r²SCAN+rVV10, for the best-conducting or the mean polarisation run on Sr3Hg6Cd5Te2 (space group R-3m), wavelength: 633, thickness: 10 finished: lowest plasmon energy (best-conducting or mean polarization) = 9.46 eV